Computed values

Cu11Y6O24 (No. 2)
functional: r²SCAN
band-gap shift per unit pressure: -5.2 meV/GPa
computed hydrostatic deformation potential of the gap (dE_g/dlnV): 0.79 eV
log-log slope of magnetic moment versus volume: 0.12
bulk modulus: 151 GPa

Ag4LuYO8 (No. 82)
functional: optPBE-vdW
remark: doubtful: it includes the strain energy of another functional's geometry
formation energy per atom: -1.53 eV atom⁻¹